With DFT-r2SCAN, we obtain for Mg6NiCu (Amm2) a principal EFG component V$_{zz}$ at the Cu site of -0.85 ×10²¹ V/m², a Cu-site field-gradient asymmetry parameter of 0.24, a magnitude of C$_{Q}$(Cu) of 4.55 MHz and a Cu NQR frequency ν$_{NQR}$ (highest line) of 2.30 MHz. Calculations on La$_{2}$CoCu (P2$_{1}$/m) with DFT-r2SCAN yield a principal EFG component V$_{zz}$ at the Co site of -4.31 ×10²¹ V/m², a Co-site field-gradient asymmetry parameter of 0.85, a magnitude of C$_{Q}$(Co) of 43.8 MHz, a Co NQR frequency ν$_{NQR}$ (highest line) of 8.66 MHz, a principal EFG component V$_{zz}$ at the Cu site of -6.21 ×10²¹ V/m² and a Cu-site field-gradient asymmetry parameter of 0.08. Calculations on MoRh$_{2}$Ir (Ama2) with DFT-r2SCAN yield a principal EFG component V$_{zz}$ at the Mo site of 2.76 ×10²¹ V/m², a Mo-site field-gradient asymmetry parameter of 0.82, a magnitude of C$_{Q}$(Mo) of 1.47 MHz and a Mo NQR frequency ν$_{NQR}$ (highest line) of 0.399 MHz. With DFT-r2SCAN, we obtain for Nb$_{2}$Mn$_{4}$Zn$_{3}$C$_{3}$ (C2/c) a principal EFG component V$_{zz}$ at the Nb site of 1.52 ×10²¹ V/m², a Nb-site field-gradient asymmetry parameter of 0.45, a magnitude of C$_{Q}$(Nb) of 11.8 MHz and a Nb NQR frequency ν$_{NQR}$ (highest line) of 1.93 MHz. Calculations on TiPdZn$_{6}$ (P4/mmm) with DFT-r2SCAN yield a principal EFG component V$_{zz}$ at the Ti site of 1.42 ×10²¹ V/m², a Ti-site field-gradient asymmetry parameter of 0.00, a magnitude of C$_{Q}$(Ti) of 8.50 MHz, a Ti NQR frequency ν$_{NQR}$ (highest line) of 1.82 MHz, a principal EFG component V$_{zz}$ at the Pd site of -2.04 ×10²¹ V/m² and a Pd-site field-gradient asymmetry parameter of 0.00. Calculations on ScOCl (Pmmn) with r2SCAN+rVV10 yield a principal EFG component V$_{zz}$ at the Sc site of 2.20 ×10²¹ V/m², a Sc-site field-gradient asymmetry parameter of 0.73, a magnitude of C$_{Q}$(Sc) of 11.7 MHz, a Sc NQR frequency ν$_{NQR}$ (highest line) of 2.37 MHz, a principal EFG component V$_{zz}$ at the O site of -0.23 ×10²¹ V/m² and an O-site field-gradient asymmetry parameter of 0.85. With DFT-r2SCAN, we obtain for La$_{2}$Ni$_{4}$InSb$_{3}$ (P-4m2) a principal EFG component V$_{zz}$ at the La site of -4.12 ×10²¹ V/m², a La-site field-gradient asymmetry parameter of 0.87, a magnitude of C$_{Q}$(La) of 20.5 MHz, a La NQR frequency ν$_{NQR}$ (highest line) of 4.04 MHz, a principal EFG component V$_{zz}$ at the In site of -12.5 ×10²¹ V/m² and an In-site field-gradient asymmetry parameter of 0.00. Calculations on CeYCl$_{5}$ (P2$_{1}$/m) with r2SCAN+U yield a principal EFG component V$_{zz}$ at the Y site of -0.40 ×10²¹ V/m² and an Y-site field-gradient asymmetry parameter of 0.67. Calculations on CsTi$_{5}$Te$_{8}$ (C2/m) with r2SCAN+rVV10 yield a principal EFG component V$_{zz}$ at the Cs site of 7.33 ×10²¹ V/m², a Cs-site field-gradient asymmetry parameter of 0.47, a magnitude of C$_{Q}$(Cs) of 0.608 MHz and a Cs NQR frequency ν$_{NQR}$ (highest line) of 0.127 MHz. With r2SCAN+rVV10, we obtain for GeTe (R-3m) a principal EFG component V$_{zz}$ at the Ge site of -4.26 ×10²¹ V/m², a Ge-site field-gradient asymmetry parameter of 0.00, a magnitude of C$_{Q}$(Ge) of 20.2 MHz, a Ge NQR frequency ν$_{NQR}$ (highest line) of 3.37 MHz, a principal EFG component V$_{zz}$ at the Te site of -11.2 ×10²¹ V/m² and a Te-site field-gradient asymmetry parameter of 0.00. Calculations on SrRh$_{2}$Zn$_{5}$ (Immm) with DFT-r2SCAN yield a principal EFG component V$_{zz}$ at the Sr site of 6.98 ×10²¹ V/m², a Sr-site field-gradient asymmetry parameter of 0.01, a magnitude of C$_{Q}$(Sr) of 51.5 MHz, a Sr NQR frequency ν$_{NQR}$ (highest line) of 8.58 MHz, a principal EFG component V$_{zz}$ at the Rh site of 1.66 ×10²¹ V/m² and a Rh-site field-gradient asymmetry parameter of 0.97. With r2SCAN+U+rVV10, we obtain for SnVBr$_{4}$ (P2/m) a principal EFG component V$_{zz}$ at the Sn site of -3.42 ×10²¹ V/m², a Sn-site field-gradient asymmetry parameter of 0.74, a principal EFG component V$_{zz}$ at the V site of 0.43 ×10²¹ V/m², a V-site field-gradient asymmetry parameter of 0.23, a magnitude of C$_{Q}$(V) of 0.537 MHz and a V NQR frequency ν$_{NQR}$ (highest line) of 0.114 MHz. Calculations on HfGa$_{2}$Al (I-4m2) with DFT-r2SCAN yield a principal EFG component V$_{zz}$ at the Hf site of -6.16 ×10²¹ V/m², a Hf-site field-gradient asymmetry parameter of 0.00, a magnitude of C$_{Q}$(Hf) of 502 MHz, a Hf NQR frequency ν$_{NQR}$ (highest line) of 108 MHz, a principal EFG component V$_{zz}$ at the Al site of -1.34 ×10²¹ V/m² and an Al-site field-gradient asymmetry parameter of 0.00. Calculations on Cs2K3CuSb2 (R-3m) with r2SCAN+rVV10 yield a principal EFG component V$_{zz}$ at the Cs site of 6.43 ×10²¹ V/m², a Cs-site field-gradient asymmetry parameter of 0.00, a magnitude of C$_{Q}$(Cs) of 0.533 MHz, a Cs NQR frequency ν$_{NQR}$ (highest line) of 0.114 MHz, a principal EFG component V$_{zz}$ at the Cu site of -9.41 ×10²¹ V/m² and a Cu-site field-gradient asymmetry parameter of 0.00. With DFT-r2SCAN, we obtain for CaYMgZn (P4mm) a principal EFG component V$_{zz}$ at the Ca site of -0.50 ×10²¹ V/m², a Ca-site field-gradient asymmetry parameter of 0.00, a magnitude of C$_{Q}$(Ca) of 0.496 MHz and a Ca NQR frequency ν$_{NQR}$ (highest line) of 0.106 MHz. With DFT-r2SCAN, we obtain for LaYAg (Cmcm) a principal EFG component V$_{zz}$ at the Ag site of -3.45 ×10²¹ V/m² and an Ag-site field-gradient asymmetry parameter of 0.79. Calculations on CaFeO(AsO$_{4}$) (P2$_{1}$2$_{1}$2$_{1}$) with r2SCAN+U yield a principal EFG component V$_{zz}$ at the As site of 5.23 ×10²¹ V/m², an As-site field-gradient asymmetry parameter of 0.95, a magnitude of C$_{Q}$(As) of 39.3 MHz and an As NQR frequency ν$_{NQR}$ (highest line) of 22.4 MHz. With DFT-r2SCAN, we obtain for CsRbIrF$_{6}$ (P312) a principal EFG component V$_{zz}$ at the Cs site of 0.28 ×10²¹ V/m², a Cs-site field-gradient asymmetry parameter of 0.00, a magnitude of C$_{Q}$(Cs) of 0.023 MHz, a Cs NQR frequency ν$_{NQR}$ (highest line) of 0.005 MHz, a principal EFG component V$_{zz}$ at the Rb site of 6.39 ×10²¹ V/m² and a Rb-site field-gradient asymmetry parameter of 0.00. With DFT-r2SCAN, we obtain for LaNiPdGa (R3m) a principal EFG component V$_{zz}$ at the La site of -11.3 ×10²¹ V/m², a La-site field-gradient asymmetry parameter of 0.00, a magnitude of C$_{Q}$(La) of 56.2 MHz, a La NQR frequency ν$_{NQR}$ (highest line) of 12.0 MHz, a principal EFG component V$_{zz}$ at the Ni site of 3.86 ×10²¹ V/m² and a Ni-site field-gradient asymmetry parameter of 0.00. Calculations on Tl$_{2}$Pb$_{3}$ZrSe$_{6}$ (C2/m) with r2SCAN+rVV10 yield a principal EFG component V$_{zz}$ at the Tl site of 3.53 ×10²¹ V/m², a Tl-site field-gradient asymmetry parameter of 0.32, a principal EFG component V$_{zz}$ at the Zr site of 3.72 ×10²¹ V/m², a Zr-site field-gradient asymmetry parameter of 0.10, a magnitude of C$_{Q}$(Zr) of 15.8 MHz and a Zr NQR frequency ν$_{NQR}$ (highest line) of 4.73 MHz. With DFT-r2SCAN, we obtain for LaYPdPt (Amm2) a principal EFG component V$_{zz}$ at the Pd site of 7.77 ×10²¹ V/m², a Pd-site field-gradient asymmetry parameter of 0.40, a magnitude of C$_{Q}$(Pd) of 124 MHz and a Pd NQR frequency ν$_{NQR}$ (highest line) of 36.1 MHz. With DFT-r2SCAN, we obtain for ScZrGa (P63/mmc) a principal EFG component V$_{zz}$ at the Sc site of 2.28 ×10²¹ V/m², a Sc-site field-gradient asymmetry parameter of 0.02, a magnitude of C$_{Q}$(Sc) of 12.1 MHz, a Sc NQR frequency ν$_{NQR}$ (highest line) of 2.60 MHz, a principal EFG component V$_{zz}$ at the Zr site of -2.67 ×10²¹ V/m² and a Zr-site field-gradient asymmetry parameter of 0.08. With DFT-r2SCAN, we obtain for TaMn$_{4}$Zn (F-43m) a principal EFG component V$_{zz}$ at the Ta site of -5.27 ×10²¹ V/m², a Ta-site field-gradient asymmetry parameter of 0.00, a magnitude of C$_{Q}$(Ta) of 404 MHz, a Ta NQR frequency ν$_{NQR}$ (highest line) of 86.5 MHz, a principal EFG component V$_{zz}$ at the Mn site of -3.67 ×10²¹ V/m² and a Mn-site field-gradient asymmetry parameter of 0.66. Calculations on RbPSe$_{3}$ (P3$_{1}$21) with r2SCAN+rVV10 yield a principal EFG component V$_{zz}$ at the Rb site of 1.46 ×10²¹ V/m², a Rb-site field-gradient asymmetry parameter of 0.73, a magnitude of C$_{Q}$(Rb) of 4.73 MHz, a Rb NQR frequency ν$_{NQR}$ (highest line) of 2.56 MHz, a principal EFG component V$_{zz}$ at the P site of 3.29 ×10²¹ V/m² and a P-site field-gradient asymmetry parameter of 0.55. Calculations on CsAc$_{2}$F$_{7}$ (Cmmm) with DFT-r2SCAN yield a principal EFG component V$_{zz}$ at the Cs site of 6.54 ×10²¹ V/m², a Cs-site field-gradient asymmetry parameter of 0.85, a magnitude of C$_{Q}$(Cs) of 0.543 MHz, a Cs NQR frequency ν$_{NQR}$ (highest line) of 0.107 MHz, a principal EFG component V$_{zz}$ at the Ac site of 17.0 ×10²¹ V/m² and an Ac-site field-gradient asymmetry parameter of 0.26. With DFT-r2SCAN, we obtain for Sc$_{8}$GaAl$_{2}$ (Immm) a principal EFG component V$_{zz}$ at the Ga site of 1.56 ×10²¹ V/m², a Ga-site field-gradient asymmetry parameter of 0.91, a magnitude of C$_{Q}$(Ga) of 6.46 MHz, a Ga NQR frequency ν$_{NQR}$ (highest line) of 3.65 MHz, a principal EFG component V$_{zz}$ at the Al site of 1.65 ×10²¹ V/m² and an Al-site field-gradient asymmetry parameter of 0.71. With r2SCAN+U, we obtain for NaTlNiF$_{6}$ (P-31c) a principal EFG component V$_{zz}$ at the Na site of 0.27 ×10²¹ V/m², a Na-site field-gradient asymmetry parameter of 0.00, a magnitude of C$_{Q}$(Na) of 0.673 MHz, a Na NQR frequency ν$_{NQR}$ (highest line) of 0.336 MHz, a principal EFG component V$_{zz}$ at the Tl site of 15.4 ×10²¹ V/m² and a Tl-site field-gradient asymmetry parameter of 0.00. With DFT-r2SCAN, we obtain for Ru2GaP (P4/mmm) a principal EFG component V$_{zz}$ at the Ru site of 1.29 ×10²¹ V/m², a Ru-site field-gradient asymmetry parameter of 0.00, a magnitude of C$_{Q}$(Ru) of 14.3 MHz, a Ru NQR frequency ν$_{NQR}$ (highest line) of 4.30 MHz, a principal EFG component V$_{zz}$ at the Ga site of 0.80 ×10²¹ V/m² and a Ga-site field-gradient asymmetry parameter of 0.00. Calculations on AuCu3-type PuPd$_{3}$ (Pm-3m) with DFT-r2SCAN yield a principal EFG component V$_{zz}$ at the Pd site of -11.8 ×10²¹ V/m², a Pd-site field-gradient asymmetry parameter of 0.00, a magnitude of C$_{Q}$(Pd) of 189 MHz and a Pd NQR frequency ν$_{NQR}$ (highest line) of 56.7 MHz. With DFT-r2SCAN, we obtain for Y$_{10}$Mg$_{3}$Ni (P6$_{3}$/mmc) a principal EFG component V$_{zz}$ at the Mg site of 0.12 ×10²¹ V/m², a Mg-site field-gradient asymmetry parameter of 0.30, a magnitude of C$_{Q}$(Mg) of 0.582 MHz, a Mg NQR frequency ν$_{NQR}$ (highest line) of 0.172 MHz, a principal EFG component V$_{zz}$ at the Ni site of 8.28 ×10²¹ V/m² and a Ni-site field-gradient asymmetry parameter of 0.00. Calculations on CsScTe$_{3}$O$_{8}$ (P-1) with DFT-r2SCAN yield a principal EFG component V$_{zz}$ at the Cs site of 5.40 ×10²¹ V/m², a Cs-site field-gradient asymmetry parameter of 0.70, a magnitude of C$_{Q}$(Cs) of 0.448 MHz and a Cs NQR frequency ν$_{NQR}$ (highest line) of 0.091 MHz. With DFT-r2SCAN, we obtain for Ti$_{2}$Pd$_{2}$Ag$_{2}$InAl (P-4m2) a principal EFG component V$_{zz}$ at the In site of 3.52 ×10²¹ V/m², an In-site field-gradient asymmetry parameter of 0.02, a magnitude of C$_{Q}$(In) of 65.7 MHz, an In NQR frequency ν$_{NQR}$ (highest line) of 10.9 MHz, a principal EFG component V$_{zz}$ at the Al site of 0.73 ×10²¹ V/m² and an Al-site field-gradient asymmetry parameter of 0.10.